Crystal	Space group	Theory	Result
AgHg2O5N	Pnma	r²SCAN+rVV10	electron affinity of an isolated layer 4.05 eV; overall nucleus-to-nucleus thickness of the 2D sheet 1.52 Å; bulk interlayer spacing 3.02 Å; shortest interatomic distance between layers 2.70 Å
NiSn2F6	P-3	r²SCAN+U+rVV10	electron affinity of an isolated layer 3.32 eV; overall nucleus-to-nucleus thickness of the 2D sheet 1.76 Å; monolayer strain on release from the crystal 0.3 %; bulk interlayer spacing 4.27 Å; shortest interatomic distance between layers 3.07 Å
PaBr3 (protactinium bromide)	P-1	r²SCAN+rVV10	electron affinity of an isolated layer 4.04 eV; M_tot (monolayer) 2 μB per formula unit; overall nucleus-to-nucleus thickness of the 2D sheet 3.68 Å; bulk interlayer spacing 6.67 Å; shortest interatomic distance between layers 3.76 Å
diindium pentatelluride	Cc	r²SCAN+rVV10	electron affinity of an isolated layer 3.88 eV; overall nucleus-to-nucleus thickness of the 2D sheet 4.13 Å; bulk interlayer spacing 6.82 Å; shortest interatomic distance between layers 3.81 Å